r²SCAN gives Cu2HgSSe2SiTe (Cm) a volume of the conventional unit cell of 366.8 Å³ and a number of atoms in the cell of 16.
r²SCAN+D4 predicts that CdCsSe3Y (Cmcm) has a unit cell volume of 757.0 Å³, a number of formula units Z of 4 and a volume per atom of 31.54 Å³.
MACE-MPA-0 (machine-learned potential) predicts that AuO2Rb (Cmcm) has a cell volume V (16 atoms) of 372.1 Å³.
PBEsol predicts that Ta2CoCu (P4/mmm) has a unit-cell volume (Z = 1) of 55.91 Å³.
rev-vdW-DF2 gives monoclinic NiP2 a unit cell volume of 176.2 Å³, a number of formula units Z of 4 and a volume per atom of 14.68 Å³.
PBEsol predicts that Fe4Co6MnPd5 (P-1) has a unit cell volume (Z = 1) of 196.3 Å³.
r²SCAN+D3(BJ) predicts that Pd3PtSe3Te5 (P1) has a volume of the conventional unit cell of 272.1 Å³, a number of atoms in the cell of 12 and a volume per atom of 22.68 Å³.
optB88-vdW gives HNa (P63/mmc) a unit cell volume of 66.46 Å³ and a number of formula units Z of 2.